Calculated properties

[PBEsol+Gutzwiller] TiC6 (R-3m), bands: pbesol: mass enhancement by the Gutzwiller approximation = 1.13, electronic heat capacity coefficient γ by the Gutzwiller approximation, per formula unit = 10.1 mJ/(mol K²), root-mean-square local moment along one axis by the Gutzwiller approximation, on the most magnetic site = 1.54 μB